First-principles data

HfFe4Sn (No. 216)
functional: r2SCAN
Fermi-level DOS including spin-orbit effects: 1.13 per eV per atom

Y4Pd2Ag (No. 166)
functional: r2SCAN
interband ε2 at 0.5 eV: 102
interband ε2 at 0.75 eV: 56
interband ε2 at 1 eV: 27
interband ε2 at 1.25 eV: 16
interband ε2 at 1.5 eV: 12
interband ε2 at 2 eV: 7.6

β-Si3N4, P_Si–Hf_Si pair
functional: HSE06
remark: some electrons of Hf_Si(-2) may be the host's own
pair binding energy ((Hf_Si-P_Si)[3−] formed from Hf_Si[2−] + P_Si[−], energy cost of separating the pair): 1.35 eV

Na5AmO6 (C2/m), at 300 K
functional: r2SCAN
frequency ω at which the normalized cumulative κL of 100 nm grains reaches 50%: 86 cm^-1
frequency ω at which the normalized cumulative κL of 100 nm grains reaches 90%: 526 cm^-1